At the PBEsol+DMFT level, the (010) surface of ZrMnGe in Pnma (3.7 Å film) shows a largest lasting moment of a d shell in the paramagnet of 3.364 μB and a largest instantaneous moment of a d shell of 3.547 μB. At the r²SCAN level, orthorhombic Ti6ZnC4 in Cmcm shows a unscreened plasma energy of free electrons of 2.76 eV, a least unscreened plasma energy over polarisations of 1.83 eV, a lowest plasmon of 20.13 eV, a sunlight absorbed by an opaque piece of 50 %, a daylight through a 10 nm film of 28 % and a width of hyperbolic range of 0.00 eV.